First-principles data

Within HSE06, FeTaO4 in I-4m2 ((001)-plane biaxial strain: -3.6%, cell clamped out of plane) is found to have a highest phonon frequency at q = 0 for the cell used in the calculation of 1071 cm⁻¹, an E_strain of 57.65 meV/atom and an average in-plane stress (σxx + σyy)/2 (tensile > 0) of -22.62 GPa. Within HSE06, the hafnium-yttrium pair (HfGe–YGe) in quartz-type GeO2 (remark: the host may rearrange around Hf_Ge–Y_Ge(+2); Y_Ge can rearrange into a lower defect; the host may rearrange around Y_Ge(+2); a lower state of Y_Ge(+2) may be missing) is found to have a pair binding energy for Fermi level at the host's own trapped hole's level (isolated defects minus complex) of 0.28 eV. The scandium self-interstitial (Sc_{i}) in YSc3O6 in Ia-3 (growth conditions giving the lowest defect formation energy) was studied in r²SCAN with HSE06 band edges (remark: further charges may be stable), where its defect formation energy at the valence band maximum (q = +3) equals -10.14 eV, its defect formation energy at the valence band maximum (q = +2) equals -6.06 eV and its defect formation energy at the valence band maximum (q = -1) equals 8.38 eV. Tl3CeSm2S6 in C2/m was studied in r²SCAN+rVV10, where its DOS effective mass md* of the conduction band equals 5.4 mₑ, its conduction-band effective DOS at 300 K equals 3.2e+20 per cm³, its separation between the lowest conduction band and the next one of the same spin equals 0.00 eV, its energy distance to the bottom of the conduction band of opposite spin equals 0.17 eV, its hole density-of-states effective mass equals 20 mₑ and its effective valence band density of states (300 K) equals 2.2e+21 per cm³. Within r2SCAN, Pr2Mn2O3Se2 in I4/mmm is found to have a ΔHf of -2.44 eV atom⁻¹. Within r²SCAN with HSE06 band edges, a zinc vacancy (VZn) in BeZnSi2As4 in I-4 (remark: further charges may be stable) is found to have an E_ZPL (electron capture, initial charge +2) of 1.48 eV, an E_rel (e⁻ capture at q = +2) of 0.20 eV, an average phonon energy ⟨ħω⟩ for electron trapping at a defect of charge +2 of 31 meV, a S (Huang–Rhys, lower bound) for e⁻ capture at q = +2 of 6.5, a classical electron capture barrier ΔEb (initial charge +2) of 2.04 eV and a free-to-bound emission peak (radiative electron capture, initial q = +2) of 1.28 eV. Li2UZr2Se6 in C2/m was studied in r2SCAN, where its minimum Li–Se interatomic distance equals 2.71 Å, its minimum Zr–Se interatomic distance equals 2.73 Å and its minimum U–Se interatomic distance equals 2.88 Å. La4PdGe in Pmmn was studied in r2SCAN, where its ΔHf equals -0.57 eV atom⁻¹.